Task: estimate the r²SCAN result for tetragonal TiTaAl6 (space group No. 123).
Answer: formation energy from the elements -0.41 eV/atom

Q: What does HSE give for interstitial H in Zr3N4 (space group Pnma)?
A: The (+1/−1) charge transition level above the VBM is 1.84 eV and the (+1/−1) charge transition level below the CBM is 0.15 eV.

Q: What does r2SCAN+rVV10 give for K3CeSm3S8 (space group R-3m)?
A: The formation energy from the elements is -2.12 eV/atom.

Q: What does r²SCAN give for tetragonal Ca2IrAu (space group No. 123)?
A: The ħω_p (intraband, unscreened) is 4.54 eV, the lowest-energy plasmon is 11.37 eV, the localized surface plasmon resonance quality factor −ε_1/ε_2 at 633 nm is 0.75, the solar absorptance of an opaque sample is 36 %, the visible light transmission (VLT) through a 10 nm film is 33 % and the width of the hyperbolic frequency range is 0.00 eV.

Q: What does rVV10 give for monoclinic ordered BBr0.5I2.5 (space group No. 6) (under 6 GPa)?
A: The lowest optical-branch frequency at the BZ center (negative for an imaginary mode) is 50.41 cm^-1.

Q: What does r2SCAN+U+rVV10 give for TiBrCl (space group Pmn21)?
A: The effective mass of holes in the a direction is 7.0 m_0 and the hole effective mass along b is 10 m_0.

Task: estimate the r²SCAN result for tetragonal Cr5B3 (space group No. 140).
Answer: G 216 GPa and modulus of elasticity 527 GPa

Task: estimate the r²SCAN result for cubic ScCo2Sb (space group No. 225).
Answer: electronic DOS at the Fermi energy 0.16 per eV per atom

Q: What does r²SCAN give for rhombohedral Zr3C (space group No. 166) (remark: metallic, and in good metals electrons carry most of the heat)?
A: The κ_el at 300 K from the Wiedemann–Franz relation is 13 W/m·K, the B/G is 2.46, the P-wave velocity V_P is 5.30 km s⁻¹, the v_t is 2.72 km s⁻¹, the mean sound velocity v_m is 3.05 km s⁻¹, the T_D is 341 K and the lower limit of lattice thermal conductivity is 0.84 W/m·K.

Task: estimate the r²SCAN result for monoclinic SrEu2NpO6 (space group No. 12).
Answer: atomic volume 16.1 Å³/atom

Q: What does r2SCAN shifted to the HSE06 gap give for monoclinic Sr2La3PaN6 (space group No. 12)?
A: The theoretical absorption edge offset above E_g is 0.21 eV, the direct absorption onset at α = 10 μm⁻¹ is 2.16 eV, the 589 nm absorption coefficient due to k-conserving transitions is 8.1 per μm and the ideal PCE at 0.5 μm absorber thickness (direct transitions only) is 22.9 %.

Task: estimate the r2SCAN+rVV10 with HSE06 band edges result for a vacancy on the S sublattice in orthorhombic Ba2TiS4 (space group No. 62) (8d site (0.17, 0.51, 0.65)) (remark: further charges may be stable; From another starting structure this defect rearranged the whole cell, so a lower form exists, its energies are upper limits, and its levels may be wrong).
Answer: (+2/+1) charge transition level above the VBM 0.73 eV, (+2/+1) charge transition level below the CBM 2.22 eV, (+1/0) charge transition level above the VBM 2.54 eV and (+1/0) charge transition level below the CBM 0.42 eV